First-principles data

At the r2SCAN level, K3TeO3F3 in R3 shows a V/N of 17.1 Å³ per atom.

At the r2SCAN level, Li5H4F in R-3m shows a V/N of 8.0 Å³ per atom.